DFT results

## ordered In0.5Al0.5N (R3m, no. 160)
HSE06@PBE results
computed band gap: 1.91 eV
measured: In0.5Al0.5N (alloy, wurtzite, P63mc): optical gap 2.56 eV (film, sputtered on sapphire, degenerate n-type 10^20-10^21 cm-3, Burstein-Moss shifted)

## copper indium aluminum sulfide CuInAl4S8 (R3m, no. 160)
r2SCAN+rVV10 results
net magnetic moment: 0.00 μB per atom

## potassium chromium silver arsenide K4CrAgAs2 (Pmma, no. 51)
r2SCAN+rVV10 results
largest atomic moment: 3.74 μB
magnetisation: 0.00 T
lead of parallel spins over the best other order: -126 meV per magnetic atom

## Li5O2F (P3m1, no. 156)
r²SCAN results
density: 2.06 g/cm³
energy above competing phases: 47 meV/atom
cohesive energy: 4.04 eV/atom

## CaB2O4 (P2_1, no. 4)
r²SCAN results
computed least direct gap: 7.18 eV

## MgGa2Se2S2 (R-3m, no. 166)
r2SCAN+rVV10 results
formation energy: -0.93 eV per atom

## MgZrAu2Sn2 (I-42d)
PBE results
volume: 23.0 Å³ per atom

## silver bismuth iodide Ag3Bi5I12 (R3, no. 146)
HSE06 results
computed least direct gap: 2.13 eV

## HgSO4 (Pmn2_1, no. 31)
r²SCAN results
formation energy: -1.14 eV per atom
measured: formation enthalpy -704.17 kJ/mol, or -1.2164 eV/atom (298 K)

## CsKI2Cl2 (I4mm, no. 107)
r2SCAN+rVV10 results
density: 3.42 g/cm³
energy above competing phases: 43 meV/atom
cohesive energy: 2.71 eV/atom

## ordered Ba0.25Sr0.75F2 (Pm-3m, no. 221)
PET-OMAD-S (machine-learned potential) results
shear modulus (Hill average): 30.90 GPa
Young's modulus (Hill average): 80.31 GPa
highest zone-centre vibration of the computed cell: 349.3 cm⁻¹
energy of mixing from SrF2 and BaF2 in the Fm-3m structure: 12.67 meV/atom
Poisson's ratio (Hill average): 0.299
longitudinal speed of sound in a polycrystal: 4.868 km/s

## dhcp Co (P6_3/mmc, no. 194)
PBE results
density: 8.99 g/cm³
energy above competing phases: 5 meV/atom
cohesive energy: 5.02 eV/atom
states at Fermi level: 0.88 per eV per atom
measured: Co (hcp, P63/mmc): density 8.862 g/cm³, cohesive energy 4.39 eV per atom